ZnTa (P4/nmm) by HSEsol → calculated VBM–CBM gap 0.00 eV
InWO₄ (Cmmm), -1% uniaxial strain along [010] by PBEsol → calculated VBM–CBM gap 0.00 eV